Formula, Symmetry, Method, Result
BaAlSiH, Pmn21, r2SCANh, volume of the unit cell 169.2 Å³; number of atoms in the cell 8
GaAl2PN2, P3m1, PBEsol, unit-cell volume (Z = 1) 79.92 Å³
Cs₅Te₃, "I4/m, #87", r2SCAN, conventional cell volume 1591 Å³; number of formula units Z 4
NbCr2RuCN, Pm, PBE, volume of the unit cell 134.0 Å³; number of formula units Z 2
Ti4P5, I4/m, PET-MAD-S 1.6 (machine-learned potential), cell volume (Z = 2) 298.6 Å³
Lu₂S₂Se, "Immm, #71", r2SCAN, unit cell volume 256.2 Å³; number of formula units Z 2
TaWC₂, "P4/mmm, #123", PBEsol, cell volume V 42.31 Å³; number of atoms in the cell 4
Hg₃SnSe₃Te, "Amm2, #38", r2SCAN, cell volume 408.1 Å³; number of formula units Z 2; volume per atom 25.51 Å³
Ti2NiCd5, I4/mmm, r2SCAN, volume of the unit cell (16 atoms) 287.2 Å³
Sr₄PSbCl₂, "P2/m, #10", PET-MAD-S 1.6 (machine-learned potential), cell volume V (Z = 1) 260.0 Å³
TiWN, "P4/nmm, #129", HSE03, cell volume V (Z = 2) 70.85 Å³
ZnGaNO, "Pmc2₁, #26", SevenNet-0 (machine-learned potential), cell volume 97.06 Å³; number of atoms in the cell 8